Simulation summary

[self-consistent phonons (a learned potential corrected by r2SCAN, on DFT's structure as the potential relaxed it when warm)] rhombohedral ZrV2O7 (zirconium pyrovanadate) in R-3, No. 148, temperature: 300: lowest static phonon frequency in the supercell at room temperature (SCPH, r2SCAN-corrected potential) = 18 cm⁻¹, lowest cell-doubling ω_static (SCPH, 300 K, r2SCAN-corrected MLP) = 18 cm⁻¹, static SCPH frequency of the lowest zone-center optical mode at room temperature using an r2SCAN-corrected MLIP = 71 cm⁻¹, σ^A (300 K, SCPH, r²SCAN-corrected MLIP, incl. zero-point motion) = 0.25, vibrational contribution to the free energy at room temperature by SCPH with an interatomic potential corrected to the r2SCAN level = 42.0 meV atom⁻¹, S_vib (300 K, SCPH, r2SCAN-corrected MLIP) = 204 J/(mol K)
[self-consistent phonons (a learned potential corrected by r2SCAN, on DFT's structure as the potential relaxed it when warm)] orthorhombic Cs2ZrO3 (cesium metazirconate) in Cmcm, No. 63, temperature: 300: lowest static phonon frequency in the supercell at room temperature (SCPH, r2SCAN-corrected potential) = 24 cm⁻¹, lowest cell-doubling ω_static (SCPH, 300 K, r2SCAN-corrected MLP) = 26 cm⁻¹, static SCPH frequency of the lowest zone-center optical mode at room temperature using an r2SCAN-corrected MLIP = 47 cm⁻¹, SCPH anharmonicity parameter σ at room temperature with an interatomic potential corrected to the r2SCAN level = 0.23, vibrational contribution to the free energy at room temperature by SCPH with an interatomic potential corrected to the r2SCAN level = -11.3 meV atom⁻¹, S_vib (300 K, SCPH, r2SCAN-corrected MLIP) = 195.0 J/(mol K)